Simulation summary

Within r²SCAN, HfNb3Sn2C2 (P3m1) is found to have an E_hull of 9 meV/atom, a cohesion energy of 6.49 eV/atom, a total density of states (TDOS) at E_F of 0.51 per eV per atom, a band-structure Sommerfeld coefficient γ_band of 9.52 mJ/(mol K²), a volumetric mass density of 9.21 g cm⁻³ and a heat of formation with spin-orbit effects included of -0.567 eV/atom.
monoclinic La3Zn3Al (C2/m) was studied in r²SCAN, where its E_hull equals 31 meV/atom, its cohesion energy equals 3.20 eV/atom, its total density of states (TDOS) at E_F equals 0.65 per eV per atom, its band-structure Sommerfeld coefficient γ_band equals 10.78 mJ/(mol K²) and its volumetric mass density equals 5.97 g cm⁻³.
triclinic Pd13Te2 (P-1) was studied in r²SCAN, where its E_hull equals 19 meV/atom, its cohesion energy equals 4.00 eV/atom, its total density of states (TDOS) at E_F equals 0.66 per eV per atom, its band-structure Sommerfeld coefficient γ_band equals 23.4 mJ/(mol K²), its volumetric mass density equals 11.44 g cm⁻³ and its heat of formation with spin-orbit effects included equals -0.142 eV/atom.
cubic BaSrBiMgO6 (F-43m) was studied in r²SCAN, where its E_hull equals 94 meV/atom, its cohesion energy equals 4.64 eV/atom, its total density of states (TDOS) at E_F equals 0.50 per eV per atom, its band-structure Sommerfeld coefficient γ_band equals 11.7 mJ/(mol K²), its volumetric mass density equals 6.54 g cm⁻³ and its heat of formation with spin-orbit effects included equals -2.108 eV/atom.
orthorhombic TbPd2Ge (Pnma) was studied in r²SCAN, where its E_hull equals 0.0 meV/atom, its total density of states (TDOS) at E_F equals 0.33 per eV per atom, its band-structure Sommerfeld coefficient γ_band equals 3.12 mJ/(mol K²) and its volumetric mass density equals 10.11 g cm⁻³.
Within r²SCAN, MgFeB4 (Pbam) is found to have an E_hull of 0.0 meV/atom, a cohesion energy of 5.41 eV/atom, a total density of states (TDOS) at E_F of 0.015 per eV per atom, a band-structure Sommerfeld coefficient γ_band of 0.24 mJ/(mol K²) and a volumetric mass density of 4.03 g cm⁻³.
Within r²SCAN+rVV10, monoclinic Ba2LaAl2P4 (C2/m) is found to have an E_hull of 73 meV/atom, a cohesion energy of 4.56 eV/atom, a total density of states (TDOS) at E_F of 0.39 per eV per atom, a band-structure Sommerfeld coefficient γ_band of 8.37 mJ/(mol K²) and a volumetric mass density of 4.28 g cm⁻³.
Within r²SCAN, Ir4Zn3Ga (I4/mmm) is found to have an E_hull of 24 meV/atom, a cohesion energy of 4.77 eV/atom, a total density of states (TDOS) at E_F of 0.36 per eV per atom, a band-structure Sommerfeld coefficient γ_band of 6.80 mJ/(mol K²), a volumetric mass density of 15.82 g cm⁻³ and a heat of formation with spin-orbit effects included of -0.272 eV/atom.
tetragonal Fe5Ni2Pt (I4/mmm) was studied in r²SCAN, where its E_hull equals 29 meV/atom, its cohesion energy equals 4.92 eV/atom, its total density of states (TDOS) at E_F equals 0.59 per eV per atom, its band-structure Sommerfeld coefficient γ_band equals 11.12 mJ/(mol K²), its volumetric mass density equals 10.1 g cm⁻³ and its heat of formation with spin-orbit effects included equals -0.131 eV/atom.
Ti5NbIn6 (Immm) was studied in r²SCAN, where its E_hull equals 7 meV/atom, its cohesion energy equals 3.92 eV/atom, its total density of states (TDOS) at E_F equals 0.53 per eV per atom, its band-structure Sommerfeld coefficient γ_band equals 15.0 mJ/(mol K²) and its volumetric mass density equals 7.37 g cm⁻³.
Within r²SCAN, monoclinic Y4W2Zn3C3 (C2/c) is found to have an E_hull of 51 meV/atom, a cohesion energy of 5.35 eV/atom, a total density of states (TDOS) at E_F of 0.45 per eV per atom, a band-structure Sommerfeld coefficient γ_band of 12.6 mJ/(mol K²), a volumetric mass density of 7.63 g cm⁻³ and a heat of formation with spin-orbit effects included of -0.375 eV/atom.
orthorhombic Hf3Zr5N2 (Ibam) was studied in r²SCAN, where its E_hull equals 110 meV/atom, its cohesion energy equals 6.44 eV/atom, its total density of states (TDOS) at E_F equals 0.83 per eV per atom, its band-structure Sommerfeld coefficient γ_band equals 19.5 mJ/(mol K²), its volumetric mass density equals 9.02 g cm⁻³ and its heat of formation with spin-orbit effects included equals -0.733 eV/atom.
Within r²SCAN, CuSb (P63/mmc) is found to have an E_hull of 40 meV/atom, a cohesion energy of 3.18 eV/atom, a total density of states (TDOS) at E_F of 0.44 per eV per atom, a band-structure Sommerfeld coefficient γ_band of 2.10 mJ/(mol K²), a volumetric mass density of 7.99 g cm⁻³ and a heat of formation with spin-orbit effects included of 0.042 eV/atom.
Within r²SCAN, tetragonal Ca2Pd3PtAl4 (P-4m2) is found to have an E_hull of 44 meV/atom, a cohesion energy of 4.52 eV/atom, a total density of states (TDOS) at E_F of 0.47 per eV per atom, a band-structure Sommerfeld coefficient γ_band of 11.0 mJ/(mol K²), a volumetric mass density of 6.19 g cm⁻³ and a heat of formation with spin-orbit effects included of -0.859 eV/atom.
cubic Zr4N (Pm-3m) was studied in r²SCAN, where its E_hull equals 43 meV/atom, its cohesion energy equals 6.30 eV/atom, its total density of states (TDOS) at E_F equals 0.82 per eV per atom, its band-structure Sommerfeld coefficient γ_band equals 9.60 mJ/(mol K²) and its volumetric mass density equals 6.63 g cm⁻³.
Within r²SCAN, orthorhombic ScPtCu2 (Pmmn) is found to have an E_hull of 47 meV/atom, a cohesion energy of 4.99 eV/atom, a total density of states (TDOS) at E_F of 0.40 per eV per atom, a band-structure Sommerfeld coefficient γ_band of 3.72 mJ/(mol K²), a volumetric mass density of 10.46 g cm⁻³ and a heat of formation with spin-orbit effects included of -0.599 eV/atom.
Within r²SCAN+rVV10, tetragonal La5BiS4 (I4/mmm) is found to have an E_hull of 102 meV/atom, a cohesion energy of 5.73 eV/atom, a total density of states (TDOS) at E_F of 0.48 per eV per atom, a band-structure Sommerfeld coefficient γ_band of 11.4 mJ/(mol K²), a volumetric mass density of 6.20 g cm⁻³ and a heat of formation with spin-orbit effects included of -2.132 eV/atom.
YRhGe2 (Immm) was studied in r²SCAN, where its E_hull equals 0.0 meV/atom, its cohesion energy equals 5.23 eV/atom, its total density of states (TDOS) at E_F equals 0.25 per eV per atom, its band-structure Sommerfeld coefficient γ_band equals 2.36 mJ/(mol K²) and its volumetric mass density equals 7.44 g cm⁻³.
Within r²SCAN, monoclinic Ta5Co (C2/m) is found to have an E_hull of 60 meV/atom, a cohesion energy of 7.45 eV/atom, a total density of states (TDOS) at E_F of 0.68 per eV per atom, a band-structure Sommerfeld coefficient γ_band of 9.60 mJ/(mol K²), a volumetric mass density of 15.81 g cm⁻³ and a heat of formation with spin-orbit effects included of -0.038 eV/atom.
Within r²SCAN, monoclinic Ca2La3Pd2 (C2/m) is found to have an E_hull of 36 meV/atom, a cohesion energy of 3.92 eV/atom, a total density of states (TDOS) at E_F of 0.73 per eV per atom, a band-structure Sommerfeld coefficient γ_band of 12.04 mJ/(mol K²) and a volumetric mass density of 5.28 g cm⁻³.
Within r²SCAN, Gd3Pd6Sb5 (Pmmn) is found to have an E_hull of 37 meV/atom, a cohesion energy of 4.42 eV/atom, a total density of states (TDOS) at E_F of 0.40 per eV per atom, a band-structure Sommerfeld coefficient γ_band of 13.3 mJ/(mol K²), a volumetric mass density of 9.63 g cm⁻³ and a heat of formation with spin-orbit effects included of -0.885 eV/atom.
Within r²SCAN+U+rVV10, triclinic CsAg2MoCl8 (P-1) is found to have an E_hull of 56 meV/atom, a total density of states (TDOS) at E_F of 0.22 per eV per atom, a band-structure Sommerfeld coefficient γ_band of 6.4 mJ/(mol K²) and a volumetric mass density of 3.81 g cm⁻³.
Within r²SCAN, orthorhombic Mg14CrZn (Amm2) is found to have an E_hull of 51 meV/atom, a cohesion energy of 1.77 eV/atom, a total density of states (TDOS) at E_F of 0.32 per eV per atom, a band-structure Sommerfeld coefficient γ_band of 12.0 mJ/(mol K²) and a volumetric mass density of 2.22 g cm⁻³.
Within r²SCAN+rVV10, rhombohedral Pb2SbBr (R-3m) is found to have an E_hull of 0.0 meV/atom, a cohesion energy of 3.05 eV/atom, a total density of states (TDOS) at E_F of 0.002 per eV per atom, a band-structure Sommerfeld coefficient γ_band of 0.020 mJ/(mol K²), a volumetric mass density of 7.74 g cm⁻³ and a heat of formation with spin-orbit effects included of -0.372 eV/atom.